DFT results

Crystal & Symmetry & Theory & Result \\
\hline
MgZnO$_2$ & P4/mmm & LDA & conventional cell volume 36.69 Å³; number of formula units Z 1 \\
alpha-quartz SiO$_2$ & - & PBEsol & volume of the conventional unit cell 115.5 Å³; number of atoms in the cell 9; volume per atom 12.83 Å³ \\
La$_8$P$_8$Se$_7$S & Pm & r2SCAN & unit cell volume 597.3 Å³; number of atoms in the cell 24 \\
W7Mo24Zn & Fm-3m & r2SCAN & unit cell volume 2003 Å³; number of atoms in the cell 128 \\
LaOBr & P4/nmm & r²SCAN+D4 & unit cell volume 128.6 Å³; number of formula units Z 2 \\
η-Mn$_3$N$_2$ & - & r2SCAN & unit cell volume 105.8 Å³; number of formula units Z 2; volume per atom 10.58 Å³ \\
La4Se3SCl4 & Pm & PET-OMat-S (machine-learned potential) & volume of the unit cell (12 atoms) 301.8 Å³ \\
Pd$_4$CuSb & C2/m & r2SCAN & unit-cell volume 183.4 Å³; number of formula units Z 2 \\
antiperovskite Sc3BIn & Pm-3m & PBEsol & volume of the unit cell (5 atoms) 99.38 Å³ \\
La$_2$Sc$_2$Si$_3$ & P$\bar{6}$m2 & PBEsol & unit cell volume (Z = 1) 196.6 Å³ \\
Pb2InNpCl8 & P2/m & r²SCAN+U & conventional cell volume (12 atoms) 400.2 Å³; volume per atom 33.35 Å³ \\
h-YInO$_3$ & - & RPBE & conventional cell volume (Z = 6) 442.2 Å³ \\
HfP$_2$ & P6/mmm & r2SCAN & unit cell volume 48.10 Å³; number of formula units Z 1 \\
FeIr(BO$_3$)$_2$ & R$\bar{3}$ & r²SCAN+U & volume of the conventional unit cell (hexagonal axes, 30 atoms) 274.2 Å³; volume per atom 9.140 Å³ \\
Pb$_3$CdS$_4$ & R$\bar{3}$m & PBE & volume of the unit cell (hexagonal axes, Z = 3) 619.0 Å³; volume per atom 25.79 Å³ \\
BaPd$_2$As$_2$ & C2/m & LDA & volume of the unit cell (10 atoms) 203.9 Å³ \\
Y3ScSb4 & Pm-3m & PET-OMAD-S (machine-learned potential) & volume of the unit cell 221.6 Å³; number of atoms in the cell 8 \\
Zn$_2$SSe & P3m1 & PBE+D3 & unit cell volume 254.4 Å³; number of atoms in the cell 12 \\
VTaC$_2$ & P2/m & LDA & unit-cell volume (12 atoms) 117.2 Å³ \\
YNiAs & P-6m2 & MACE-MPA-0 (machine-learned potential) & cell volume 55.23 Å³; number of atoms in the cell 3 \\
TiRuRhAl & P4mm & LDA & cell volume V 53.69 Å³; number of atoms in the cell 4 \\
Ca$_2$CuSi & Fm$\bar{3}$m & vdW-DF-cx & unit cell volume (16 atoms) 348.2 Å³; volume per atom 21.76 Å³ \\
Li$_3$P & P6/mmm & r²SCAN+D3(BJ) & unit cell volume (Z = 1) 77.47 Å³ \\
NaP$_3$O$_8$ & C2/m & TPSS & unit cell volume 283.0 Å³; number of formula units Z 2 \\